Calculated properties

PaSb2 in P4/nmm / r2SCAN+rVV10 / average Bader volume of Pa 22.4 Å³ / average Bader volume of Sb 29.4 Å³